DFT results

Calculations on BaYNiO4 (Pnma) with r2SCAN+U (remark: the magnetic order is undecided) yield a total magnetic moment per formula unit of 1.00 μB.